Computed values

With r2SCAN, we obtain for Co$_5$Ti$_3$B$_2$ in P4/mbm, #127 a ρλ product along the least favorable axis of 88.7 ×10⁻¹⁶ Ω m².
Calculations on B2 RhHo(100) (outermost layer half a layer of Rh, subsurface Ho) with r2SCAN yield a mean tensile surface stress (τ$_{11}$ + τ$_{22}$)/2 of -0.9 N/m.
With r2SCAN, we obtain for the (001) surface of CsAgS3 in C2/c (10.3 Å film) an E$_{vac}$ − E$_{VBM}$ of 4.74 eV.
Calculations on zirconium oxide sulfide(210) in P2$_1$3, #198 (outermost layer O, subsurface O and S) with r2SCAN yield a change in distance of the outermost O atoms from the slab midplane on relaxation of -0.14 Å.